[r2SCAN] (101) chalcopyrite silver indium ditelluride surface: surface energy = 0.30 J/m2
[r2SCAN+U] K₂MnF₆ (dipotassium hexafluoromanganate) (P6₃mc, #186), (10-10) surface, a half-occupied layer of K termination above F: surface energy = 0.29 J/m2
[r2SCAN+D3(BJ)] (100) TiZrSi₄ surface (Pmma, #51), d_slab = 7.2 Å: surface energy = 1.96 J/m2
[r2SCAN+rVV10] (102) Ge₃P₇Se₃ surface (P2₁, #4) (remark: perhaps lowered by a distortion): surface energy = 0.38 J/m2
[r2SCAN+rVV10] (001) PtRb₂S₂ surface (Immm, #71), Rb termination above PtS₂ (remark: The ionisation energy lies outside the usual range, so it may be wrong): surface energy = 0.56 J/m2
[r2SCAN] Y4MgCo (F-43m), (110) surface: surface energy = 1.08 J/m2
[r2SCAN+rVV10] (210) PdCaSb surface (Pnma, #62): surface energy = 0.99 J/m2
[r2SCAN] BeHgSi2As4 (I-4), (110) surface: surface energy = 0.70 J/m2
[r2SCAN] Mo3Si4 (I4/mmm), (110) surface, ending in Mo3Si4 over Mo3Si4: surface energy = 2.18 J/m2
[r2SCAN+U] KCuO₂ (potassium cuprate(III)) (Cmcm, #63), (010) surface: surface energy = 0.38 J/m2
[r2SCAN] Ag3AsS4 (Pmn21), (110) surface, ending in Ag over S: surface energy = 0.19 J/m2
[r2SCAN+rVV10] (101) PtLaSr surface (Pnma, #62): surface energy = 0.76 J/m2